Calculated properties

LaMnF6 (space group P-1)
functional: r2SCAN+U
atomic volume: 13.8 Å^3/atom

K<sub>2</sub>ZnS<sub>2</sub> (space group Ibam, #72)
functional: r2SCAN
atomic volume: 26.2 Å^3/atom

SrMgAu<sub>2</sub>Ga (space group I-4m2, #119)
functional: r2SCAN
atomic volume: 22.4 Å^3/atom

BaSrSi (space group F-43m, #216)
functional: PET-MAD-S 1.6+D3(BJ) (machine-learned potential)
atomic volume: 38.9 Å^3/atom